DFT results

Q: What does r2SCAN+rVV10 give for ordered Rb0.5Na1.5S (space group C2/m)?
A: The hole effective mass along b is 1.8 m_0, the m*_h (21° off [101]) is 3.3 m_0 and the m*_h (6° off [10−1]) is 24 m_0.

Q: What does r2SCAN+U give for Ca5MnO6 (space group C2/m)?
A: The hole effective mass along b is 3.9 m_0.

Task: estimate the r2SCAN+U result for GeV2O6 (space group P-1).
Answer: hole effective mass m_h* at 34° from the (100) normal 1.6 m_0, effective mass of holes at 21° to the b-axis 3.4 m_0 and hole effective mass m_h* at 42° from [001] 18 m_0

Q: What does r2SCAN+U give for CaFeF5 (space group C2/c)?
A: The effective hole mass m_h along the reciprocal axis a* is 1.2 m_0 and the hole effective mass along b is 42 m_0.

Q: What does r2SCAN+rVV10 give for Rb2In2Sb2O (space group C2/m)?
A: The hole effective mass along b is 0.21 m_0, the hole effective mass m_h* at 7° from [001] is 3.2 m_0 and the hole effective mass m_h* at 7° from the (100) normal is 8.5 m_0.

Task: estimate the r²SCAN result for CaSe2O6 (space group P2_1/c).
Answer: hole effective mass m_h* at 16° from the (100) normal 2.2 m_0, hole effective mass along b 3.8 m_0 and hole effective mass m_h* at 16° from [001] 7.7 m_0

Q: What does r2SCAN+rVV10 give for Rb3La2UTe6 (space group C2/m)?
A: The a-axis hole mass m_h,a is 15 m_0 and the hole effective mass along b is 15 m_0.

Q: What does r²SCAN give for K3PO4·7H2O (space group P2_1)?
A: The hole effective mass along b is 15 m_0 and the m*_h,∥c is 42 m_0.

Task: estimate the r2SCAN+rVV10 result for RbPa2SbS8 (space group Cm).
Answer: hole effective mass along b 0.23 m_0

Task: estimate the r2SCAN+rVV10 result for La2I5 (space group P2_1/m).
Answer: hole effective mass along b 3.3 m_0 and hole effective mass m_h* at 2° from [001] 36 m_0

Task: estimate the r²SCAN result for magnesium dititanate (MgTi2O5) (space group P2_1).
Answer: hole effective mass along b 1.4 m_0, hole effective mass m_h* at 3° from the (100) normal 5.6 m_0 and hole effective mass m_h* at 3° from [001] 18 m_0

Task: estimate the r²SCAN result for Hf3Sn2S8 (space group C2/m).
Answer: hole mass 11° off the ab-plane normal 0.28 m_0, effective mass of holes at 11° to the a-axis 0.63 m_0 and hole effective mass along b 2.9 m_0

Q: What does r2SCAN+rVV10 give for NaPbIn2Br6 (space group R3)?
A: The hole eff. mass (ab plane) is 0.74 m_0 and the m*_h,∥c is 4.1 m_0.

Q: What does r2SCAN+rVV10 give for Sr5Sn2P6 (space group Pbam)?
A: The m*_h,∥c is 0.24 m_0, the hole effective mass along b is 2.0 m_0 and the a-axis hole mass m_h,a is 7.0 m_0.

Q: What does r²SCAN give for Ag2CuZnF6 (space group P2_1/c)?
A: The out-of-plane hole effective mass (⊥ ab) is 2.0 m_0, the a-axis hole mass m_h,a is 10 m_0 and the hole effective mass along b is 11 m_0.

Task: estimate the r²SCAN result for AcPdRuO6 (space group P-31c).
Answer: hole eff. mass (ab plane) 7.3 m_0 and m*_h,∥c 33 m_0

Q: What does r2SCAN+U+rVV10 give for CsYCrCl6 (space group C2)?
A: The m*_h (16° off [10−1]) is 39 m_0.

Task: estimate the r²SCAN result for Rb2SrRu2O7 (space group I4/mmm).
Answer: hole eff. mass (ab plane) 2.2 m_0

Q: What does r²SCAN give for Rb2Cu2PuS4 (space group C2/m)?
A: The hole effective mass along b is 0.99 m_0 and the a-axis hole mass m_h,a is 4.5 m_0.

Q: What does r2SCAN+rVV10 give for In2GaI3 (space group Immm)?
A: The a-axis hole mass m_h,a is 0.23 m_0, the hole effective mass along b is 0.25 m_0 and the m*_h,∥c is 0.30 m_0.

Q: What does r2SCAN+rVV10 give for RbBr2F (space group P4/mmm)?
A: The hole eff. mass (ab plane) is 1.4 m_0 and the m*_h,∥c is 2.5 m_0.

Q: What does r2SCAN+rVV10 give for C16H6CoN10 (space group P2_1/c)?
A: The hole effective mass along b is 1.4 m_0 and the m*_h,∥c is 1.9 m_0.

Q: What does r²SCAN give for K2Tl3PuO6 (space group C2/m)?
A: The hole effective mass along b is 0.86 m_0, the m*_h (17° off [101]) is 1.2 m_0 and the m*_h (15° off [10−1]) is 1.6 m_0.

Q: What does r2SCAN+rVV10 give for Rb2AgAuCl6 (space group I4/mmm)?
A: The hole eff. mass (ab plane) is 0.60 m_0 and the m*_h,∥c is 0.39 m_0.

Q: What does r²SCAN give for RaTcO3 (space group P6_3/mmc)?
A: The hole eff. mass (ab plane) is 4.8 m_0 and the m*_h,∥c is 3.5 m_0.

Task: estimate the r²SCAN result for SrTaO2N (space group Ama2).
Answer: a-axis hole mass m_h,a 0.67 m_0, hole effective mass along b 0.98 m_0 and m*_h,∥c 34 m_0

Task: estimate the r²SCAN result for Ca2CuRuO6 (space group P2_1/c).
Answer: hole effective mass along b 2.0 m_0, effective mass of holes at 9° to the a-axis 2.2 m_0 and hole mass 9° off the ab-plane normal 2.6 m_0

Q: What does r²SCAN give for La2NpO6 (space group C2/m)?
A: The hole effective mass along b is 1.2 m_0 and the a-axis hole mass m_h,a is 4.6 m_0.

Task: estimate the r²SCAN result for B3AsO6 (space group C2/c).
Answer: hole effective mass m_h* at 14° from the (100) normal 1.1 m_0, hole effective mass m_h* at 14° from [001] 2.9 m_0 and hole effective mass along b 15 m_0

Q: What does r²SCAN give for LiTl(NO3)2 (space group C2/c)?
A: The hole mass 24° off the ab-plane normal is 2.7 m_0, the m*_h (6° off [10−1]) is 7.1 m_0 and the hole effective mass along b is 7.5 m_0.

Q: What does r2SCAN+rVV10 give for Tl5PuTe4 (space group C2/m)?
A: The m*_h,∥c is 2.0 m_0, the hole effective mass along b is 3.4 m_0 and the effective hole mass m_h along the reciprocal axis a* is 3.5 m_0.

Task: estimate the r2SCAN+rVV10 result for C2H6O6P2Pu (space group P2_1/c).
Answer: hole effective mass along b 8.1 m_0 and m*_h,∥c 8.2 m_0